Calculated properties

| crystal | symmetry | functional | remark | formation energy from the elements [eV per atom] |
|---|---|---|---|---|
| Lu2O2Se | No. 194 | HSE06 hybrid DFT | - | -3.23 |
| HfAg4Te4 | No. 121 | r2SCAN+rVV10 | - | -0.32 |
| Sn2NbSr3O9 | No. 164 | vdW-DF-cx | doubtful: it includes the strain energy of another functional's geometry | -2.55 |
| Zr6Mo2TiN3 | No. 12 | r2SCAN+D3(BJ)-ATM | - | -0.87 |